film of Nb2GaC(0001) on AlN(11-20), fit 3
functional: r2SCAN+rVV10
smallest cross-interface atomic separation: 2.24 Å
dipole-induced potential shift at the interface: 1.36 eV